Calculated properties

## cotunnite-type PbBr2 [Pnma]
r2SCAN0 results
formation energy: -1.10 eV/atom
expt.: formation enthalpy -66.2 kcal/mol (PbCl2 type, 298 K)

## RhCuCaF₆ [P4₂nm, tetragonal]
r2SCAN meta-GGA results
highest polar longitudinal frequency: 521 cm-1

## Zn2WO4 [C2/c], self-trapped hole
r2SCAN meta-GGA results
remark: no self-trapped carrier was found
trapping energy: 0.00 eV

## ReTaB [Cmcm, orthorhombic]
r2SCAN meta-GGA results
volume: 12.4 Å³/atom

## Ir₂Ca₂Si₂C [C2/m, monoclinic]
r2SCAN meta-GGA results
electrons per atom (filled shells, Ir 5d): 7.9
band centre from the Fermi level (filled shells, Ir 5d): -4.15 eV
electrons per atom (filled shells, Si 3p): 3.2
band centre from the Fermi level (filled shells, Si 3p): -3.82 eV
electrons per atom (filled shells, C 2p): 3.3
band centre from the Fermi level (filled shells, C 2p): -5.04 eV

## TeS₂ (tellurium disulfide) [Pbcn, orthorhombic]
r2SCAN+rVV10 results
distance to the next valence band: 0.00 eV

## MoLu₂Ba₃O₉ [P3̄m1, trigonal]
r2SCAN meta-GGA results
nearest neighbours (Mo–O): 1.93 Å
nearest neighbours (Lu–O): 2.11 Å
nearest neighbours (Ba–O): 2.89 Å

## cubic SiC₂N₄(100) covered by tetragonal SnO₂(100), coincidence cell 4
r2SCAN+rVV10 results
shortest distance across: 1.66 Å

## IrSr₃NaO₆ [R3̄c, rhombohedral]
HSE06 hybrid DFT results
sizes of the largest moments within atomic spheres (Ir): 0.90 μB
sizes of the largest moments within atomic spheres (O): 0.18 μB

## Ga₂Pd₂Ca₃ [Pbcm, orthorhombic]
DFT (PBEsol) results
resistivity at 300 K (a): 140 μΩ cm
resistivity at 300 K (b): 36 μΩ cm
resistivity at 300 K (c): 73 μΩ cm

## In₃Co₂Ca [Cmcm, orthorhombic]
r2SCAN meta-GGA results
mean Bader charge (Ca): 1.32 e
mean Bader charge (Co): -0.41 e
mean Bader charge (In): -0.17 e

## BaZn2Al2 [I4/mmm]
r2SCAN meta-GGA results
electrons per atom (filled shells, Ba 5p): 6.0
band centre from the Fermi level (filled shells, Ba 5p): -13.25 eV
electrons per atom (filled shells, Zn 3d): 10
band centre from the Fermi level (filled shells, Zn 3d): -7.35 eV
electrons per atom (filled shells, Al 3p): 2.8
band centre from the Fermi level (filled shells, Al 3p): -2.57 eV